1. orthorhombic Cs₂Ag₃TeBr₃ (No. 25), element: Ag, temperature: 600, vacancies: 0: PET-MAD corrected by r2SCAN+rVV10, by classical dynamics log Ag tracer diffusivity (or upper bound) in the defect-free crystal at 600 K -4.97 log₁₀ of cm²/s, log₁₀ of the MD-simulated 600 K Ag ionic conductivity σ (defect-free lattice, DFT-corrected machine-learning potential, may be an upper limit) -0.27 S/cm, activation energy for Ag diffusion in the perfect crystal from MD with a DFT-corrected potential 0.14 eV